r2SCAN predicts that Mg5AgAl [C2/c, No. 15] has a 4d-projected electron count per Ag site in the occupied bands of 9.9, an occupied Ag 4d band center relative to the Fermi level of -5.65 eV, a 3p-projected electron count per Al site in the occupied bands of 3.3 and an occupied Al 3p band center relative to the Fermi level of -2.75 eV.
r2SCAN predicts that NaInF4 [P3_1, No. 144] has a 5s-projected electron count per In site in the occupied bands of 0.4, a normalized first moment of the occupied In 5s projected density of states about the VBM of -4.14 eV, a 5p-projected electron count per In site in the occupied bands of 0.5, a normalized first moment of the occupied In 5p projected density of states about the VBM of -2.48 eV, a 2p-projected electron count per F site in the occupied bands of 5.7 and a normalized first moment of the occupied F 2p projected density of states about the VBM of -1.28 eV.
r2SCAN gives Fe6NiGe6 [Immm, No. 71] a 4p-projected electron count per Ge site in the occupied bands of 3.0 and an occupied Ge 4p band center relative to the Fermi level of -4.22 eV.
r2SCAN predicts that LiCe2NiS5 [Cmc2_1, No. 36] has a 5d-projected electron count per Ce site in the occupied bands of 1.9, a 4f-projected electron count per Ce site in the occupied bands of 1.1, an occupied Ce 4f band center relative to the Fermi level of -0.71 eV, a 3d-projected electron count per Ni site in the occupied bands of 8.4, an occupied Ni 3d band center relative to the Fermi level of -2.77 eV and a 3p-projected electron count per S site in the occupied bands of 4.7.